First-principles data

r2SCAN+rVV10 run on CaC2O2N2 (R3c) finished: volume of the unit cell (hexagonal axes, Z = 18) = 1357 Å³
PET-MAD-S 1.6+D3(BJ) (machine-learned potential) run on ZnPInS₄ (Imma, no. 74) finished: volume of the unit cell = 554.5 Å³, number of formula units Z = 4, volume per atom = 19.80 Å³
DFT-r2SCAN run on Ti5Ge (Cmmm) finished: volume of the unit cell (12 atoms) = 197.3 Å³
DFT-r2SCAN run on Sr-Au-Ga compound SrAuGa (Imm2, no. 44) finished: volume of the unit cell (Z = 4) = 286.6 Å³, volume per atom = 23.88 Å³
DFT-r2SCAN run on ScCu2InO4 (P-3m1) finished: volume of the unit cell = 105.4 Å³, number of atoms in the cell = 8
r2SCAN+U run on iron(III) phosphate (C222₁, no. 20) finished: volume of the unit cell (24 atoms) = 371.3 Å³
DFT-r2SCAN run on Pd-Au compound Pd₂Au₁₃ (P1̄, no. 2) finished: volume of the unit cell (Z = 1) = 257.2 Å³
DFT (LDA) run on ZrPt4Sn (F-43m) finished: volume of the unit cell = 408.4 Å³, number of atoms in the cell = 24
DFT-r2SCAN run on calcium indium oxide (Ca₆In₂O) (Fm3̄m, no. 225) finished: volume of the unit cell = 983.9 Å³, number of atoms in the cell = 36
DFT-r2SCAN run on NaAlSnTe₂Se₂ (C2, no. 5) finished: volume of the unit cell (14 atoms) = 467.5 Å³, volume per atom = 33.39 Å³
r2SCAN+rVV10 run on orthorhombic perovskite NdLuO₃ finished: volume of the unit cell = 282.0 Å³, number of atoms in the cell = 20, volume per atom = 14.10 Å³
PET-OMat-S (machine-learned potential) run on Fe2MnPd3Ni2 (Amm2) (remark: not the ground state) finished: volume of the unit cell (Z = 2) = 214.3 Å³
RPBE run on beta-scandium finished: volume of the unit cell = 51.31 Å³, number of atoms in the cell = 2
DFT-r2SCAN run on lithium copper gallium sulfide (Li₃CuGa₄S₈) (P4̄, no. 81) finished: volume of the unit cell (Z = 1) = 312.2 Å³, volume per atom = 19.51 Å³
PET-MAD-S 1.6 (machine-learned potential) run on Hf-Ti-W-Cu compound HfTiWCu (Imm2, no. 44) finished: volume of the unit cell (Z = 2) = 129.6 Å³
r2SCAN+U run on LiVSi₂O₆ (C2/c, no. 15) finished: volume of the unit cell = 415.6 Å³, number of formula units Z = 4, volume per atom = 10.39 Å³
PET-MAD-S 1.6 (machine-learned potential) run on InGa2Sb3 (Imm2) finished: volume of the unit cell = 370.2 Å³, number of formula units Z = 2
MACE-MPA-0 (machine-learned potential) run on Ga₄Al₃As₆Bi (I4̄m2, no. 119) finished: volume of the unit cell (28 atoms) = 693.4 Å³
DFT-r2SCAN run on ordered AuGaSe₀.₅Te₁.₅ (C2, no. 5) finished: volume of the unit cell (16 atoms) = 458.6 Å³
r2SCAN+U run on palladium vanadium fluoride (PdVF₇) (Cm, no. 8) finished: volume of the unit cell = 256.0 Å³, number of atoms in the cell = 18
DFT-r2SCAN run on barium yttrium silver telluride (BaYAgTe₃) (Cmcm, no. 63) finished: volume of the unit cell (Z = 4) = 788.4 Å³, volume per atom = 32.85 Å³
vdW-DF-cx run on CuAl₃P₂Te₂ (P4̄m2, no. 115) finished: volume of the unit cell (Z = 1) = 193.4 Å³, volume per atom = 24.18 Å³
HSE12 run on nickel indium tin oxide (NiIn₂SnO₆) (R3, no. 146) finished: volume of the unit cell (hexagonal axes, Z = 3) = 352.2 Å³, volume per atom = 11.74 Å³
HSE03 run on Zr-Ti-Zn-In compound ZrTi₂ZnIn₂ (I4/mmm, no. 139) finished: volume of the unit cell (24 atoms) = 451.4 Å³